Computed values

V3IrN (Pm-3m) | PET-OMat-S (machine-learned potential) | volume of the unit cell: 59.96 Å³ | number of formula units Z: 1
WN (I4_1md, No. 109) | LDA+SOC | volume of the unit cell: 78.97 Å³ | number of formula units Z: 4
CrNbO3 (R-3c, No. 167) | PET-OMat-S (machine-learned potential) | volume of the unit cell (hexagonal axes): 363.6 Å³ | number of atoms in the cell: 30
CdMgSSe (Pm, No. 6) | r2SCAN+D3(BJ) | volume of the unit cell: 202.4 Å³ | number of formula units Z: 2
PtAuSn2 (Pmmn, No. 59) | r2SCAN | volume of the unit cell (Z = 2): 175.5 Å³
Fe2Sn3Sb (Fmm2) | PBE | volume of the unit cell (Z = 4): 466.3 Å³ | volume per atom: 19.43 Å³
La3AgSnS7 (P6_3, No. 173) | r2SCAN | volume of the unit cell (Z = 2): 576.0 Å³
Ag2InSeS2 (Cc, No. 9) | PET-OMAD-S (machine-learned potential) | volume of the unit cell: 580.1 Å³ | number of formula units Z: 4 | volume per atom: 24.17 Å³